Calculated properties

Within r2SCAN+rVV10 with HSE06 band edges, a bilayer with MoSTe on top of ZrSeS (remark: unreliable, as it has next to no gap; this method failed a lab check: barrier for holes) is found to have a hole barrier from the bottom layer into the top layer of -1.08 eV.